First-principles data

Q: What does DFT (r2SCAN) give for the Ca-Mg-Ni compound CaMgNi4 (space group F-43m)?
A: The Im ε_inter at ħω = 3 eV is 8.2 and the Im ε_inter at ħω = 5 eV is 6.1.

Task: estimate the DFT (r2SCAN) result for TiPt8 (space group I4/mmm).
Answer: shear modulus μ 91.3 GPa, Young modulus 246 GPa, Poisson's coefficient ν 0.35, density 19.6 g cm⁻³, bulk modulus under hydrostatic loading 266 GPa and Ranganathan–Ostoja-Starzewski anisotropy index 0.32

Q: What does DFT (r2SCAN) give for nickel ruthenium telluride (Ni8RuTe8) (space group Fm-3m)?
A: The elastic stiffness constant C11 is 168 GPa, the elastic stiffness constant C12 is 62.2 GPa and the elastic stiffness constant C44 is 42.0 GPa.

Q: What does DFT (r2SCAN) give for calcium cerium thorium nitride (Ca2CeThN4) (space group P2/m)?
A: The effective electron mass in the b direction is 5.2 mₑ, the effective mass mn* for electrons 3° away from the a axis is 12 mₑ and the me* (3° from c*) is 17 mₑ.

Q: What does DFT (r2SCAN) give for tantalum silicide (Ta3Si2) (space group P4/mbm)?
A: The elongation of the Wulff shape is 1, the flatness of the equilibrium crystal shape is 1.05, the mean specific surface energy of the Wulff polyhedron is 2.22 J/m^2, the formation energy E_f of 5 nm NPs is -0.335 eV atom⁻¹ and the sphericity of the equilibrium crystal shape is 0.95.

Q: What does r²SCAN+U give for Ni2Sc2O7 (space group Fd-3m)?
A: The mass-specific heat capacity at 300 K is 0.617 J g⁻¹ K⁻¹.

Task: estimate the r²SCAN+rVV10 result for strontium tin selenide (SrSnSe3) (space group Pnma) (temperature: 300 K).
Answer: κ_lat (a axis) 1.3 W/m·K, κL along b 2.7 W/m·K and lattice thermal conductivity along [001] 1.1 W/m·K

Task: estimate the DFT (LDA) result for BaZnIn3 (space group I4mm).
Answer: ΔEf -0.42 eV atom⁻¹

Task: estimate the r²SCAN+rVV10 result for the (0001) surface of Sc2CI2 (space group P-3c1).
Answer: surface ionisation energy 4.88 eV

Task: estimate the r²SCAN+rVV10 result for lanthanum ruthenium iodide (La6RuI10) (space group P-1).
Answer: 5p orbital population per I atom (occupied states) 5.3 and barycentre of the filled part of the I 5p band referenced to the valence band edge Ev -4.09 eV

Q: What does r²SCAN+rVV10 give for amorphous La59Hf29Al12 oxide (remark: a learned potential made the glass; this method failed its lab check; its conductivities tend to be low)?
A: The harmonic Allen-Feldman heat conductivity at 300 K is 0.739 W/m·K and the heat diffusivity at 300 K is 0.334 mm²/s.

Task: estimate the r²SCAN+U result for a substitutionally disordered alloy of CaVScO4 (space group P21/c).
Answer: average nearest-neighbor distance d(V–O) 2.06 Å and average nearest-neighbor distance d(Sc–O) 2.11 Å

Q: What does DFT (r2SCAN) give for sulvanite-type copper niobium selenide (temperature: 300 K)?
A: The cubic anharmonic force as a percentage of the harmonic force at classical thermal displacements is 18, the 4ph percentage of the scattering rate of heat-carrying modes is 12 and the Wigner coherence term as a percentage of total κL is 1.

Q: What does DFT (r2SCAN) give for neodymium cobalt aluminum sulfide (Nd3CoAlS7) (space group P63)?
A: The abs(CQ) for Al is 0.738 MHz and the highest ν_NQR(Al) is 0.221 MHz.

Q: What does PBEsol+D3(BJ) give for MgZnSeTe (space group R3m)?
A: The V/N is 26.3 Å³ per atom.

Task: estimate the r²SCAN+U result for bismuth cobalt fluoride (BiCoF6) (space group P-1).
Answer: d(log moment)/d(log volume) -0.02 and bulk modulus under hydrostatic loading 16.1 GPa